compound & symmetry & theory & softest optical mode frequency at q = 0 (negative if unstable) [cm-1] & isotropically averaged linear thermal expansion coefficient (TEC) at 300 K [×10⁻⁶ K⁻¹] & linear thermal expansion coefficient perpendicular to the c axis at 300 K [×10⁻⁶ K⁻¹] & linear expansion coefficient α_∥c at 300 K [×10⁻⁶ K⁻¹] & Grüneisen parameter at 300 K & isobaric heat capacity at 300 K [J/(mol K)] \\
\hline
SrGaSnH & P3m1 & DFT (PBEsol) & 107.3 & 15.54 & 12.23 & 22.16 & 1.220 & 81.28 \\